## Bi1 Mn1 Ra1 Sb1 (I4/mmm)
r2SCAN results
largest atomic moment: 4.25 μB
magnetisation: 0.00 T
size of the spin polarisation at Fermi level: 0.0 %
lead of parallel spins over the best other order: -272.8 meV per magnetic atom